Calculated properties

GGA-PBEsol predicts that CdAgCsO2 in C2/m (lattice parameters set to CsNaCdO2 values) (remark: without LO-TO splitting) has a highest-frequency Γ mode without LO–TO splitting of 507 1/cm. HSE06 hybrid DFT gives a F dopant on an O site (F_{O}) in C2H10As2N2O4 in C2/c (8f (0.16, 0.5, 0.52)) a (1+/0) defect level above the top of the valence band of 2.59 eV, a donor ionization energy (1+/0) of 2.18 eV, an acceptor ionization energy (0/1−) of 3.51 eV and a (0/1−) defect level below the bottom of the conduction band of 1.26 eV. r2SCAN meta-GGA predicts that RbInMo2O8 in P-3m1 has a K/G of 1.81, a longitudinal sound velocity vL of 3.82 km/s, a vt of 2.15 km/s, an average acoustic velocity of 2.39 km/s, a Debye temperature of 268 K and a minimum lattice thermal conductivity of 0.64 W/m-K. r2SCAN meta-GGA gives cobalt monoboride (CoB) in I41/amd a local magnetic moment on Co of 0.34 Bohr magnetons. r²SCAN+rVV10 with HSE06 band edges gives P41212 SiO2 (001) with an I-42m Zr3GeO8 (001) overlayer a valence band lineup (Zr3GeO8 measured from SiO2) of 0.93 eV and a conduction band lineup (Zr3GeO8 measured from SiO2) of -0.91 eV. r2SCAN meta-GGA predicts that Zn2Cu2La3P4 in P-3m1 has an ε1 at 633 nm of 7.9 and an imaginary part of the dielectric function at 633 nm of 13. r2SCAN meta-GGA gives SnAgRb in I4/mmm an elastic shear modulus of 12 GPa and an E of 30 GPa. HSE06 hybrid DFT gives L12-ordered Pt3Cr a computed bandgap of 0.00 eV. r²SCAN+SOC predicts that metallic rhodium (Rh) in P63/mmc (biaxial ε∥ = +1%, (0001) plane) has a DOS near EF (about ±0.2 eV) of 1.476 states/eV per atom, an average vF of 4.046 10⁵ m/s, an elastic strain energy of 4.827 meV per atom and an average in-plane stress (tensile positive) of 5.303 GPa. r2SCAN meta-GGA gives the (10-14) surface of YScN2 in R-3m a surface ionisation energy of 3.42 eV. r²SCAN with spin–orbit coupling gives c-trizirconium tetranitride in I-43d (remark: The undoped crystal's own electrons and holes change the coefficient by 10 μV/K or more up to 10¹⁸ per cm³ at 900 K, and the second set's often at heavier doping and lower temperature too. Those values hang on the gap, and on giving electrons and holes the same relaxation time. r2SCAN usually makes a gap too narrow. HSE06 gives these bands a gap of 1.53 eV) an intrinsic σ/τ at 600 K of 0.00050 ×10¹⁸ per Ω m s and an intrinsic σ/τ at 900 K of 0.022 ×10¹⁸ per Ω m s. PET-OMAD-S (machine-learned potential) gives Cu4TiMg in Cmmm a lowest zone-centre optic mode frequency (negative when imaginary) of -38.94 1/cm. PET-MAD-S 1.6 (machine-learned potential) predicts that InGa4As4Sb in Imm2 has a V/N of 25.1 Å³/atom. r2SCAN meta-GGA gives Sc4FeAg in C2/c a max. atomic-sphere spin moment ms of 1.79 Bohr magnetons. r2SCAN meta-GGA predicts that GdIn in P4/mmm has an In quadrupolar coupling constant CQ (absolute value) of 279 MHz and a frequency of the uppermost In NQR line of 46.5 MHz. r2SCAN meta-GGA predicts that K2Ga2O7B2 in P321 has a dE_g/dP of 62.0 meV/GPa, a computed bandgap volume deformation potential αV of -3.39 eV, a computed derivative of the smallest direct gap with respect to ln V of -3.42 eV and a B of 54.7 GPa.